formula  space group  system  theory  result  lab value
monoclinic Ca5CoO6  C2/m, No. 12  at 300 K  r2SCAN+U  a-axis phonon thermal conductivity κ_ph 3.8 W/mK; lattice thermal conductivity along the b axis 4.1 W/mK; c-axis lattice thermal conductivity 3.8 W/mK  -
SrMnPtO6  P312  at 600 K  r2SCAN meta-GGA  a-axis phonon thermal conductivity κ_ph 3.7 W/mK; lattice thermal conductivity along the b axis 3.7 W/mK; c-axis lattice thermal conductivity 1.7 W/mK  -
hexagonal CePO4  P6222, No. 180  at 300 K  r2SCAN+U  lattice thermal conductivity (k_L) 4.1 W/mK; isotope-pure lattice thermal conductivity (LTC) 4.1 W/mK; lattice contribution to the thermal conductivity with 100 nm grains 3.0 W/mK; lattice heat diffusivity 2.3 mm²/s; heat capacity at constant volume (C_v) 1.78 MJ/(m³ K); heat-capacity-weighted phonon–phonon linewidth in per cent of frequency 1.8  CePO4 (monazite, P21/c): thermal conductivity = 3.08 W/(m K) (298 K)
orthorhombic Ag3NbTe2Se2  Cmm2, No. 35  at 600 K  r2SCAN+rVV10  a-axis phonon thermal conductivity κ_ph 0.81 W/mK; lattice thermal conductivity along the b axis 0.87 W/mK; c-axis lattice thermal conductivity 0.85 W/mK  -
hexagonal ZnMoN2  P63/mmc, No. 194  at 600 K  r2SCAN meta-GGA  lattice thermal conductivity (k_L) 6.6 W/mK; isotope-pure lattice thermal conductivity (LTC) 6.8 W/mK; lattice contribution to the thermal conductivity with 100 nm grains 6.0 W/mK; lattice heat diffusivity 1.7 mm²/s; heat capacity at constant volume (C_v) 3.91 MJ/(m³ K); heat-capacity-weighted phonon–phonon linewidth in per cent of frequency 3.3  -
rhombohedral ZnGeF6  R-3, No. 148  at 600 K  r2SCAN meta-GGA  a-axis phonon thermal conductivity κ_ph 2.6 W/mK; lattice thermal conductivity along the b axis 2.6 W/mK; c-axis lattice thermal conductivity 3.4 W/mK  -
monoclinic Ca2SiF8  C2/m, No. 12  at 600 K  r2SCAN meta-GGA  lattice thermal conductivity (k_L) 2.1 W/mK; isotope-pure lattice thermal conductivity (LTC) 2.1 W/mK; lattice contribution to the thermal conductivity with 100 nm grains 2.0 W/mK; lattice heat diffusivity 0.67 mm²/s; heat capacity at constant volume (C_v) 3.16 MJ/(m³ K); heat-capacity-weighted phonon–phonon linewidth in per cent of frequency 7.6  -
ZnNiAl4O8  R3m  at 600 K  r2SCAN+U  a-axis phonon thermal conductivity κ_ph 3.6 W/mK; lattice thermal conductivity along the b axis 3.6 W/mK; c-axis lattice thermal conductivity 2.9 W/mK  -
orthorhombic In2SnO5  Cmcm, No. 63  at 300 K  r2SCAN meta-GGA  lattice thermal conductivity (k_L) 8.4 W/mK; isotope-pure lattice thermal conductivity (LTC) 8.4 W/mK; lattice contribution to the thermal conductivity with 100 nm grains 5.3 W/mK; lattice heat diffusivity 3.7 mm²/s; heat capacity at constant volume (C_v) 2.29 MJ/(m³ K); heat-capacity-weighted phonon–phonon linewidth in per cent of frequency 2.6  -
hexagonal NaBaBi  P-62m, No. 189  at 300 K  r2SCAN+rVV10  lattice thermal conductivity (k_L) 2.0 W/mK; isotope-pure lattice thermal conductivity (LTC) 2.0 W/mK; lattice contribution to the thermal conductivity with 100 nm grains 1.4 W/mK; lattice heat diffusivity 1.8 mm²/s; heat capacity at constant volume (C_v) 1.11 MJ/(m³ K); heat-capacity-weighted phonon–phonon linewidth in per cent of frequency 1.5  -
monoclinic Ba2LaRuO6  C2/m, No. 12  at 300 K  r2SCAN meta-GGA  lattice thermal conductivity (k_L) 1.7 W/mK; isotope-pure lattice thermal conductivity (LTC) 1.7 W/mK; lattice contribution to the thermal conductivity with 100 nm grains 1.5 W/mK; lattice heat diffusivity 0.75 mm²/s; heat capacity at constant volume (C_v) 2.22 MJ/(m³ K); heat-capacity-weighted phonon–phonon linewidth in per cent of frequency 4.1  -
SmMnSbO  P4/nmm  at 600 K  r2SCAN meta-GGA  a-axis phonon thermal conductivity κ_ph 3.5 W/mK; lattice thermal conductivity along the b axis 3.5 W/mK; c-axis lattice thermal conductivity 1.4 W/mK  -